Simulation summary

Crystal	Symmetry	Case	Theory	Result
MgNi3B2	P6422, #181	Mg 2p core level, reference: magnesium, in space group 194	r²SCAN	binding energy from the Fermi level 49.51 eV; binding energy shift 0.01 eV; initial state part of the shift -0.51 eV; screening part of the shift 0.52 eV
VMoO2	Pc, #7	O 1s core level, reference: IrO2, in space group 136	r²SCAN	binding energy from the Fermi level 529.94 eV; binding energy shift -0.06 eV; initial state part of the shift -0.58 eV; screening part of the shift 0.52 eV
MoRu3	P63/mmc, #194	Mo 3d core level, reference: molybdenum, in space group 229	r²SCAN	binding energy from the Fermi level 227.57 eV; binding energy shift -0.33 eV; initial state part of the shift -0.21 eV; screening part of the shift -0.12 eV
zinc-blende mercuric telluride	-	Te 3d core level, reference: NiTe2, in space group 164	r²SCAN	binding energy from the Fermi level 572.34 eV; binding energy shift -0.28 eV; initial state part of the shift -0.61 eV; screening part of the shift 0.33 eV
hexagonal tricobalt nitride	-	Co 2p core level, reference: CoTe2, in space group 164	r²SCAN	binding energy from the Fermi level 778.28 eV; binding energy shift 0.22 eV; initial state part of the shift 0.86 eV; screening part of the shift -0.63 eV
Heusler Co2MnGa	-	Mn 2p core level, reference: ferromagnetic MnP, in space group 62	r²SCAN	binding energy from the Fermi level 638.18 eV; binding energy shift -0.52 eV; initial state part of the shift -0.94 eV; screening part of the shift 0.42 eV
Nb	Im-3m	Nb 3d5/2 core level	HSE	binding energy from the Fermi level 201.05 eV